Q: What does r²SCAN with HSE06 band edges give for a fluorine-for-oxygen substitution (F_O) in Ti3Ca2O8 (C2/m, no. 12) (8j site at (0.1, 0.22, 0.89), most favorable growth conditions for the defect) (remark: further charges may be stable)?
A: The energy of defect formation with the Fermi level at the gap centre is -1.29 eV.

Q: What does r²SCAN with HSE06 band edges give for a Pb antisite on the Sm site in Al3SmPb2O8 (Pn-3m, No. 224) (growth conditions giving the lowest defect formation energy) (remark: The perfect crystal gains by a distortion that a defect or a carrier set off in another calculation, so it is probably unstable at 0 K, and these numbers are for the undistorted form)?
A: The energy of defect formation with the Fermi level at the gap centre is 0.42 eV.

Task: estimate the r²SCAN+rVV10 with HSE06 band edges result for interstitial Cl in Tb2SiCl2 (P-3m1) (in the growth that favours it most).
Answer: energy of defect formation with the Fermi level at the gap centre 2.12 eV

Q: What does r²SCAN with HSE06 band edges give for a zirconium-for-yttrium substitution (Zr_Y) in CuY3GeSe7 (P63, no. 173) (at the defect's most favorable μ limit)?
A: The energy of defect formation with the Fermi level at the gap centre is 0.86 eV.

Q: What does r²SCAN+rVV10 with HSE06 band edges give for an iron-for-magnesium substitution (Fe_Mg) in MgY2Se4 spinel (at the defect's most favorable μ limit)?
A: The energy of defect formation with the Fermi level at the gap centre is 0.56 eV.

Task: estimate the r²SCAN+rVV10 with HSE06 band edges result for a vacancy on the sulfur sublattice (V_S) in ZrS3 (P21/m, no. 11) (Wyckoff site 2e at 0.03, 0.25, 0.83, growth conditions giving the lowest defect formation energy).
Answer: energy of defect formation with the Fermi level at the gap centre 0.24 eV

Q: What does r²SCAN with HSE06 band edges give for a native oxygen interstitial (O_i) in orthorhombic-I HfO2 (Pbca, no. 61) (at the defect's most favorable μ limit)?
A: The energy of defect formation with the Fermi level at the gap centre is 1.86 eV.

Q: What does r²SCAN with HSE06 band edges give for a hafnium-for-yttrium substitution (Hf_Y) in cubic Y2O3 (Ia-3, no. 206) (Wyckoff position 24d at (0.28, 0, 0.25), chemical potential limit that minimizes the defect formation energy)?
A: The energy of defect formation with the Fermi level at the gap centre is -1.65 eV.